First-principles data

Pd2CuIn (space group No. 123)
functional: PBEsol
conventional cell volume (4 atoms): 59.83 Å³
volume per atom: 14.96 Å³

Nb2N3 (space group P-4m2)
functional: r2SCAN
conventional cell volume (5 atoms): 51.40 Å³

tetrairon nitride (space group No. 215)
functional: LDA
conventional cell volume: 47.88 Å³
number of formula units Z: 1
volume per atom: 9.577 Å³

Sc4GeTe3 (space group No. 65)
functional: r²SCAN+rVV10
conventional cell volume: 386.9 Å³
number of formula units Z: 2
volume per atom: 24.18 Å³